Simulation summary

Q: What does PET-OMat-S (machine-learned potential) give for tetragonal NbWVSi6 (I4mm, #107)?
A: The unit cell volume (Z = 2) is 248.3 Å³.

Q: What does PBEsol give for InNa3O2 (Pmmm)?
A: The unit cell volume (6 atoms) is 103.1 Å³.

Q: What does r2SCAN give for cubic HfW3N4 (Pm-3m, #221)?
A: The volume of the conventional unit cell is 84.00 Å³ and the number of atoms in the cell is 8.

Q: What does PET-MAD-S 1.6 (machine-learned potential) give for hexagonal Mg3PdAl3Ge2 (P-62m, #189)?
A: The volume of the unit cell is 157.6 Å³ and the number of formula units Z is 1.

Task: estimate the rSCAN result for CsCl-type InY.
Answer: unit cell volume (2 atoms) 52.84 Å³

Task: estimate the PET-OMAD-S (machine-learned potential) result for tetragonal AlW4Mo5 (P4/mmm, #123).
Answer: unit-cell volume (10 atoms) 153.9 Å³ and volume per atom 15.39 Å³

Task: estimate the PBE result for HfSe2 (P21/c).
Answer: unit cell volume (Z = 4) 284.4 Å³

Q: What does MACE-MPA-0 (machine-learned potential) give for orthorhombic indium monoantimonide (Cmcm, #63)?
A: The volume of the conventional unit cell is 704.8 Å³, the number of atoms in the cell is 24 and the volume per atom is 29.37 Å³.

Task: estimate the r2SCAN result for tetragonal ordered Ta0.5Nb0.5C (I4_1/amd, #141).
Answer: volume of the conventional unit cell (16 atoms) 178.9 Å³

Q: What does WC give for tetragonal HfFePtSi2 (I-4m2, #119)?
A: The unit cell volume is 145.0 Å³ and the number of atoms in the cell is 10.

Task: estimate the r2SCAN+U result for triclinic CrTi2V3(PO4)6 (P1, #1).
Answer: volume of the conventional unit cell 430.2 Å³ and number of formula units Z 1

Task: estimate the r2SCAN result for cubic La6YSe8 (Fm-3m, #225).
Answer: volume of the conventional unit cell (60 atoms) 1792 Å³

Task: estimate the r2SCAN+rVV10 result for trigonal stannous iodide (P-3m1, #164).
Answer: unit cell volume 121.9 Å³ and number of formula units Z 1

Task: estimate the HSEsol result for rhombohedral Al2Mo4W (R3m, #160).
Answer: unit cell volume (hexagonal axes) 317.7 Å³ and number of atoms in the cell 21

Q: What does PET-OMat-S (machine-learned potential) give for V2Ti2O7 (C2/m)?
A: The unit cell volume (Z = 2) is 279.9 Å³.

Q: What does MACE-MPA-0 (machine-learned potential) give for RuTa2NbO8 (Cmmm)?
A: The unit-cell volume is 283.9 Å³, the number of atoms in the cell is 24 and the volume per atom is 11.83 Å³.

Task: estimate the rev-vdW-DF2 result for hexagonal B2NP (P-6m2, #187).
Answer: volume of the unit cell 49.08 Å³, number of atoms in the cell 4 and volume per atom 12.27 Å³

Task: estimate the PBE result for cubic KLaTi2O6 (Fm-3m, #225).
Answer: unit cell volume (Z = 4) 487.1 Å³

Task: estimate the PET-OMAD-S (machine-learned potential) result for tetragonal Na4CuTl3 (P-4m2, #115).
Answer: unit-cell volume (8 atoms) 186.3 Å³ and volume per atom 23.29 Å³

Task: estimate the rev-vdW-DF2 result for monoclinic SnPt3S3Se5 (Pm, #6).
Answer: conventional cell volume (12 atoms) 254.8 Å³ and volume per atom 21.23 Å³

Task: estimate the SevenNet-l3i5 (machine-learned potential) result for cubic MgSc3O (Pm-3m, #221).
Answer: unit cell volume (Z = 1) 90.22 Å³

Q: What does HSE06 give for orthorhombic Gd7AlTaV7O32 (Fmm2, #42)?
A: The volume of the conventional unit cell (192 atoms) is 2561 Å³ and the volume per atom is 13.34 Å³.

Task: estimate the r2SCAN result for orthorhombic SrIrGa4 (Pmma, #51).
Answer: volume of the unit cell (Z = 2) 234.2 Å³

Q: What does PBEsol give for orthorhombic VSn2 (Fddd, #70)?
A: The volume of the unit cell is 942.6 Å³ and the number of atoms in the cell is 48.

Task: estimate the SevenNet-l3i5 (machine-learned potential) result for trigonal TiNbN2 (P3m1, #156).
Answer: cell volume V (Z = 1) 51.50 Å³ and volume per atom 12.88 Å³

Task: estimate the PET-MAD-S 1.6 (machine-learned potential) result for tetragonal Li2BaP2 (I4/mmm, #139).
Answer: unit-cell volume 199.0 Å³ and number of atoms in the cell 10

Q: What does r2SCAN give for Cu4Mn2SiGeS8 (Pm)?
A: The volume of the unit cell is 299.2 Å³, the number of atoms in the cell is 16 and the volume per atom is 18.70 Å³.

Task: estimate the HSE06 result for RuNiGaAl (Pmmm).
Answer: volume of the unit cell 50.26 Å³ and number of formula units Z 1

Q: What does r2SCAN+U give for orthorhombic Li2MgF4 (Cmmm, #65)?
A: The cell volume V is 141.3 Å³, the number of atoms in the cell is 14 and the volume per atom is 10.09 Å³.

Q: What does r2SCAN give for AuCu3Sn4 (Pmma)?
A: The volume of the unit cell (16 atoms) is 317.5 Å³ and the volume per atom is 19.85 Å³.

Task: estimate the r2SCAN result for Fe8Pt6CoPd (P-1).
Answer: unit-cell volume (16 atoms) 218.3 Å³

Task: estimate the PBE+D3(BJ) result for hexagonal ZrSSe (P-6m2, #187).
Answer: conventional cell volume (Z = 2) 137.4 Å³